DFT results

[CHGNet 0.3.0 (machine-learned potential)] TiTa in Cmmm, no. 65: volume of the conventional unit cell (Z = 2) = 70.55 Å³
[HSE] SrMgZn₂HF₇ in Amm2, no. 38: volume of the conventional unit cell (24 atoms) = 311.8 Å³
[GGA-PBE] RuAg in P4/mmm: volume of the conventional unit cell (Z = 1) = 31.62 Å³
[PET-OMat-S (machine-learned potential)] NaLaSi₄ in Pmmm, no. 47: volume of the conventional unit cell = 129.6 Å³, number of atoms in the cell = 6
[GGA-PBEsol] BaRu2O6 in P-31m: volume of the conventional unit cell (9 atoms) = 130.7 Å³
[r²SCAN] dimagnesium silicate in P3̄m1, no. 164: volume of the conventional unit cell = 145.9 Å³, number of atoms in the cell = 14
[r²SCAN] AgAl3 in P4/nmm: volume of the conventional unit cell = 130.2 Å³, number of formula units Z = 2, volume per atom = 16.27 Å³
[GGA-PBE] PdNiGeSi in Pmn2₁, no. 31: volume of the conventional unit cell = 115.8 Å³, number of formula units Z = 2
[rVV10] CH6N3O4Re in P-1: volume of the conventional unit cell (30 atoms) = 304.8 Å³
[HSE] Pb₈Ti₇VO₂₄ in Pm3̄m, no. 221: volume of the conventional unit cell = 480.8 Å³, number of formula units Z = 1
[r²SCAN+rVV10] Ca₃Ga₂P₄ in C2/c, no. 15: volume of the conventional unit cell (Z = 4) = 793.1 Å³, volume per atom = 22.03 Å³
[r²SCAN+rVV10] CdNpO₂(TeO₃)₂ in C2/m, no. 12: volume of the conventional unit cell = 363.4 Å³, number of atoms in the cell = 24, volume per atom = 15.14 Å³
[r²SCAN+U] Fe₃W(PO₄)₆ in R3, no. 146: volume of the conventional unit cell (hexagonal axes) = 1366 Å³, number of atoms in the cell = 102
[AM05] Ta₂NbV₂N₅ in P3m1, no. 156: volume of the conventional unit cell (10 atoms) = 97.66 Å³
[SCAN] carbon in P4₃2₁2, no. 96: volume of the conventional unit cell (12 atoms) = 66.80 Å³
[MS-B86bl] lithium hexafluoromolybdate(IV) in P312, no. 149: volume of the conventional unit cell = 109.7 Å³, number of atoms in the cell = 9
[MACE-MPA-0 (machine-learned potential)] YGaN₂ in P3m1, no. 156: volume of the conventional unit cell (4 atoms) = 61.36 Å³
[r²SCAN0] tetragonal dimanganese boride in I4/mcm, no. 140: volume of the conventional unit cell = 143.0 Å³, number of formula units Z = 4, volume per atom = 11.92 Å³
[PBE0] YAlO3 in Pnma: volume of the conventional unit cell = 202.6 Å³, number of atoms in the cell = 20
[GGA-PBEsol] Re2S2TeSe in Imm2: volume of the conventional unit cell (24 atoms) = 473.3 Å³
[PET-MAD-S 1.6 (machine-learned potential)] LuLi in Pm3̄m, no. 221: volume of the conventional unit cell (2 atoms) = 44.89 Å³
[EAM (force field)] FeCoNi in Imm2, no. 44: volume of the conventional unit cell = 67.20 Å³, number of formula units Z = 2
[revPBE] TaVC in P3m1: volume of the conventional unit cell = 38.07 Å³, number of formula units Z = 1
[GGA-PBEsol] ordered In₀.₂Ga₀.₂Al₀.₆Sb in Cm, no. 8: volume of the conventional unit cell = 603.1 Å³, number of atoms in the cell = 20, volume per atom = 30.16 Å³
[r²SCAN+D3(BJ)] tungsten(IV) sulfide in P6₃/mmc, no. 194: volume of the conventional unit cell (Z = 2) = 107.8 Å³
[rigid-ion Morse (force field)] ZrSnSi₂O₈ in Immm, no. 71: volume of the conventional unit cell = 247.5 Å³, number of formula units Z = 2
[HSE] LaCuAuGe₂ in I4̄m2, no. 119: volume of the conventional unit cell (10 atoms) = 195.5 Å³
[GGA-PBE] Be3ZnS2Se2 in I4/mmm: volume of the conventional unit cell = 239.3 Å³, number of formula units Z = 2, volume per atom = 14.96 Å³
[SevenNet-l3i5 (machine-learned potential)] TiNb₃Co₄Ni₂Al₂ in Cm, no. 8: volume of the conventional unit cell = 319.1 Å³, number of formula units Z = 2
[GGA-PBEsol] Fe₃Ru₅ in P2/m, no. 10: volume of the conventional unit cell (8 atoms) = 98.78 Å³
[r²SCAN] gold in P6₃/mmc, no. 194: volume of the conventional unit cell (6 atoms) = 105.2 Å³
[HSE] Ir₃Au in R3̄m, no. 166: volume of the conventional unit cell (hexagonal axes, Z = 3) = 177.4 Å³